According to r2SCAN+rVV10, rhombohedral Cl2 Fr1 I1 [R-3m, #166] has a main component V_zz of the EFG tensor at Fr of 8.05 ×10²¹ V/m², an asymmetry parameter η of the Fr EFG tensor of 0.00, a main component V_zz of the EFG tensor at I of 176 ×10²¹ V/m², an asymmetry parameter η of the I EFG tensor of 0.00, an I quadrupolar coupling magnitude of 2920 MHz and a highest-frequency I NQR line of 876 MHz.
At the r2SCAN level, tetragonal P1 Pd8 [I4/mmm, #139] shows a main component V_zz of the EFG tensor at P of 1.21 ×10²¹ V/m² and an asymmetry parameter η of the P EFG tensor of 0.00.
At the r2SCAN+rVV10 level, Y3SbS [Cmcm] shows a main component V_zz of the EFG tensor at Sb of -10.3 ×10²¹ V/m², a Sb quadrupolar coupling magnitude of 135 MHz and a highest-frequency Sb NQR line of 39.7 MHz.
At the r2SCAN+rVV10 level, orthorhombic Ge1 In1 Rb1 Te3 [Cmcm, #63] shows a main component V_zz of the EFG tensor at Rb of -1.27 ×10²¹ V/m², an asymmetry parameter η of the Rb EFG tensor of 0.39, a Rb quadrupolar coupling magnitude of 4.11 MHz, a highest-frequency Rb NQR line of 2.11 MHz, a main component V_zz of the EFG tensor at In of -7.50 ×10²¹ V/m² and an asymmetry parameter η of the In EFG tensor of 0.50.
According to r2SCAN, orthorhombic H1 Li1 Nd2 O3 [Immm, #71] has a main component V_zz of the EFG tensor at Li of -0.32 ×10²¹ V/m², an asymmetry parameter η of the Li EFG tensor of 0.30, a Li quadrupolar coupling magnitude of 0.310 MHz, a highest-frequency Li NQR line of 0.157 MHz, a main component V_zz of the EFG tensor at H of 0.24 ×10²¹ V/m² and an asymmetry parameter η of the H EFG tensor of 0.17.
According to r2SCAN+rVV10, Ba3Sr3Sb4As2 [P-62m] has a main component V_zz of the EFG tensor at Ba of -3.81 ×10²¹ V/m², an asymmetry parameter η of the Ba EFG tensor of 0.35, a Ba quadrupolar coupling magnitude of 21.7 MHz, a highest-frequency Ba NQR line of 11.1 MHz, a main component V_zz of the EFG tensor at Sr of -1.48 ×10²¹ V/m² and an asymmetry parameter η of the Sr EFG tensor of 0.88.
At the r2SCAN+rVV10 level, orthorhombic technetium tetrachloride [Pbca, #61] shows a main component V_zz of the EFG tensor at Tc of 3.52 ×10²¹ V/m², an asymmetry parameter η of the Tc EFG tensor of 0.18, a Tc quadrupolar coupling magnitude of 11.0 MHz and a highest-frequency Tc NQR line of 1.82 MHz.
At the r2SCAN level, Y2P4O13 [C2221] shows a main component V_zz of the EFG tensor at Y of -4.51 ×10²¹ V/m² and an asymmetry parameter η of the Y EFG tensor of 0.79.
According to r2SCAN, YNi2Ge2 [I4/mmm] has a main component V_zz of the EFG tensor at Ge of 7.72 ×10²¹ V/m², an asymmetry parameter η of the Ge EFG tensor of 0.00, a Ge quadrupolar coupling magnitude of 36.6 MHz and a highest-frequency Ge NQR line of 6.10 MHz.
According to r2SCAN+rVV10, triclinic Ga2 Hg1 S1 Te3 [P1, #1] has a main component V_zz of the EFG tensor at S of -9.43 ×10²¹ V/m², an asymmetry parameter η of the S EFG tensor of 0.55, a S quadrupolar coupling magnitude of 15.8 MHz and a highest-frequency S NQR line of 8.31 MHz.
At the r2SCAN level, monoclinic lead thiosilicate [P2₁/c, #14] shows a main component V_zz of the EFG tensor at Si of -0.66 ×10²¹ V/m² and an asymmetry parameter η of the Si EFG tensor of 0.41.
According to r2SCAN, trigonal Ag1 Cs1 F6 Pd1 [P312, #149] has a main component V_zz of the EFG tensor at Cs of -5.46 ×10²¹ V/m², an asymmetry parameter η of the Cs EFG tensor of 0.00, a Cs quadrupolar coupling magnitude of 0.453 MHz, a highest-frequency Cs NQR line of 0.097 MHz, a main component V_zz of the EFG tensor at Ag of 6.58 ×10²¹ V/m² and an asymmetry parameter η of the Ag EFG tensor of 0.00.
At the r2SCAN level, rhombohedral Ba3 Li1 O6 Sb1 [R-3c, #167] shows a main component V_zz of the EFG tensor at Li of -0.089 ×10²¹ V/m², an asymmetry parameter η of the Li EFG tensor of 0.00, a Li quadrupolar coupling magnitude of 0.086 MHz, a highest-frequency Li NQR line of 0.043 MHz, a main component V_zz of the EFG tensor at Ba of 11.3 ×10²¹ V/m² and an asymmetry parameter η of the Ba EFG tensor of 0.79.
At the r2SCAN level, orthorhombic Mg1 Pt2 Sc2 [Immm, #71] shows a main component V_zz of the EFG tensor at Sc of -1.90 ×10²¹ V/m², an asymmetry parameter η of the Sc EFG tensor of 0.45, a Sc quadrupolar coupling magnitude of 10.1 MHz, a highest-frequency Sc NQR line of 2.12 MHz, a main component V_zz of the EFG tensor at Mg of 3.71 ×10²¹ V/m² and an asymmetry parameter η of the Mg EFG tensor of 0.50.
According to r2SCAN+rVV10, C17H13BrClNO [P-1] has a main component V_zz of the EFG tensor at O of 13.8 ×10²¹ V/m², an asymmetry parameter η of the O EFG tensor of 0.76, an O quadrupolar coupling magnitude of 8.56 MHz, a highest-frequency O NQR line of 2.36 MHz, a main component V_zz of the EFG tensor at N of -8.23 ×10²¹ V/m² and an asymmetry parameter η of the N EFG tensor of 0.35.
At the r2SCAN level, Mg14NiZn [Amm2] shows a main component V_zz of the EFG tensor at Ni of -0.49 ×10²¹ V/m², an asymmetry parameter η of the Ni EFG tensor of 0.31, a Ni quadrupolar coupling magnitude of 1.91 MHz, a highest-frequency Ni NQR line of 0.970 MHz, a main component V_zz of the EFG tensor at Zn of 0.77 ×10²¹ V/m² and an asymmetry parameter η of the Zn EFG tensor of 0.61.
According to r2SCAN, orthorhombic Mo3 Nb1 W2 [Cmmm, #65] has a main component V_zz of the EFG tensor at Nb of 1.76 ×10²¹ V/m², an asymmetry parameter η of the Nb EFG tensor of 0.03, a Nb quadrupolar coupling magnitude of 13.6 MHz, a highest-frequency Nb NQR line of 2.27 MHz, a main component V_zz of the EFG tensor at W of -1.99 ×10²¹ V/m² and an asymmetry parameter η of the W EFG tensor of 0.19.
According to r2SCAN+U, Fe3O2(O2)3 [R-3m] has a main component V_zz of the EFG tensor at Fe of -9.57 ×10²¹ V/m² and an asymmetry parameter η of the Fe EFG tensor of 0.57.
According to r2SCAN+rVV10, C10H14ClN5O4 [P21/m] has a main component V_zz of the EFG tensor at Cl of 3.33 ×10²¹ V/m², an asymmetry parameter η of the Cl EFG tensor of 0.48, a Cl quadrupolar coupling magnitude of 6.58 MHz and a highest-frequency Cl NQR line of 3.42 MHz.
According to r2SCAN+rVV10, monoclinic I1 N1 Rb1 [P2₁/c, #14] has a main component V_zz of the EFG tensor at Rb of 1.66 ×10²¹ V/m², an asymmetry parameter η of the Rb EFG tensor of 0.28, a Rb quadrupolar coupling magnitude of 5.35 MHz, a highest-frequency Rb NQR line of 2.71 MHz, a main component V_zz of the EFG tensor at N of -11.2 ×10²¹ V/m² and an asymmetry parameter η of the N EFG tensor of 0.00.
According to r2SCAN, orthorhombic Ba3 Ge2 Zn3 [Cmcm, #63] has a main component V_zz of the EFG tensor at Ge of 7.00 ×10²¹ V/m², an asymmetry parameter η of the Ge EFG tensor of 0.47, a Ge quadrupolar coupling magnitude of 33.2 MHz and a highest-frequency Ge NQR line of 5.43 MHz.
At the r2SCAN+rVV10 level, triclinic C₁₆H₁₂F₃NO₄ [P-1, #2] shows a main component V_zz of the EFG tensor at N of 2.18 ×10²¹ V/m², an asymmetry parameter η of the N EFG tensor of 0.07, a N quadrupolar coupling magnitude of 1.08 MHz and a highest-frequency N NQR line of 0.826 MHz.
According to r2SCAN, monoclinic Au4 Bi2 Ga1 Sb1 [P2/m, #10] has a main component V_zz of the EFG tensor at Ga of -4.00 ×10²¹ V/m², an asymmetry parameter η of the Ga EFG tensor of 0.73, a Ga quadrupolar coupling magnitude of 16.5 MHz, a highest-frequency Ga NQR line of 8.96 MHz, a main component V_zz of the EFG tensor at Sb of 6.24 ×10²¹ V/m² and an asymmetry parameter η of the Sb EFG tensor of 0.47.
According to r2SCAN+rVV10, trigonal C₆H₁₈Cl₂MnN₁₈O₄ [P3, #143] has a main component V_zz of the EFG tensor at Mn of 2.08 ×10²¹ V/m², an asymmetry parameter η of the Mn EFG tensor of 0.00, a Mn quadrupolar coupling magnitude of 16.6 MHz and a highest-frequency Mn NQR line of 4.98 MHz.
According to r2SCAN, monoclinic In2 Pt3 Sn2 [C2/m, #12] has a main component V_zz of the EFG tensor at In of -17.2 ×10²¹ V/m², an asymmetry parameter η of the In EFG tensor of 0.48, an In quadrupolar coupling magnitude of 322 MHz, a highest-frequency In NQR line of 52.6 MHz, a main component V_zz of the EFG tensor at Sn of 10.3 ×10²¹ V/m² and an asymmetry parameter η of the Sn EFG tensor of 0.97.
According to r2SCAN, orthorhombic Ge1 Ti1 W1 [Pnma, #62] has a main component V_zz of the EFG tensor at Ge of -5.32 ×10²¹ V/m², an asymmetry parameter η of the Ge EFG tensor of 0.38, a Ge quadrupolar coupling magnitude of 25.2 MHz and a highest-frequency Ge NQR line of 4.15 MHz.
According to r2SCAN, rhombohedral O8 P2 Ru1 Tl1 [R-3, #148] has a main component V_zz of the EFG tensor at P of -4.88 ×10²¹ V/m² and an asymmetry parameter η of the P EFG tensor of 0.01.
At the r2SCAN+rVV10 level, FeVTe2 [Pmna] shows a main component V_zz of the EFG tensor at Fe of 6.12 ×10²¹ V/m², an asymmetry parameter η of the Fe EFG tensor of 0.66, a main component V_zz of the EFG tensor at V of 3.36 ×10²¹ V/m², an asymmetry parameter η of the V EFG tensor of 0.97, a V quadrupolar coupling magnitude of 4.22 MHz and a highest-frequency V NQR line of 0.813 MHz.
According to r2SCAN, Zr3Al2 [P42/mnm] has a main component V_zz of the EFG tensor at Al of 1.51 ×10²¹ V/m², an asymmetry parameter η of the Al EFG tensor of 0.16, an Al quadrupolar coupling magnitude of 5.37 MHz and a highest-frequency Al NQR line of 1.60 MHz.
According to r2SCAN, triclinic Nb1 Ni7 Pt4 [P-1, #2] has a main component V_zz of the EFG tensor at Nb of 5.54 ×10²¹ V/m², an asymmetry parameter η of the Nb EFG tensor of 0.95, a Nb quadrupolar coupling magnitude of 42.9 MHz and a highest-frequency Nb NQR line of 6.60 MHz.
According to r2SCAN+rVV10, monoclinic La1 Np1 P4 Sr2 [P2/m, #10] has a main component V_zz of the EFG tensor at La of 5.22 ×10²¹ V/m², an asymmetry parameter η of the La EFG tensor of 0.73, a La quadrupolar coupling magnitude of 26.0 MHz and a highest-frequency La NQR line of 5.26 MHz.
According to r2SCAN, Cs2Hg2F7 [P-1] has a main component V_zz of the EFG tensor at Cs of -7.31 ×10²¹ V/m², an asymmetry parameter η of the Cs EFG tensor of 0.15, a Cs quadrupolar coupling magnitude of 0.606 MHz and a highest-frequency Cs NQR line of 0.130 MHz.